r2SCAN+rVV10 with HSE06 band edges predicts that TaNi₃(010) (Pmmn)/HfO₂(111) (Fm3̄m) (remark: this method failed a lab check: a barrier's change between two metals on one substrate) has a Schottky barrier height for electrons of 1.31 eV and a Schottky barrier height for holes of 4.12 eV.